Simulation summary

rhombohedral LaY$_3$Ni$_8$ (R3m)
functional: r2SCAN meta-GGA
elastic constant (C11): 191 GPa
elastic constant (C12): 92.7 GPa
elastic constant (C13): 87.3 GPa
elastic constant (C33): 194 GPa
elastic constant (C44): 41.7 GPa
elastic constant (C14): -8.7 GPa

Au$_2$Cu$_3$, (001) film, thickness t ≈ 15 Å
functional: HSE06 hybrid DFT
density of states within about 0.2 eV of the Fermi level: 0.219 states/eV per atom

orthorhombic YbBr$_2$ (Pbcn)
functional: r²SCAN+rVV10
elastic constant (C44): 10.3 GPa
elastic constant (C55): 11.5 GPa
elastic constant (C66): 17.5 GPa

orthorhombic Mg$_5$Te$_4$S (Immm)
functional: r²SCANh
energy of formation: -1.1 eV per atom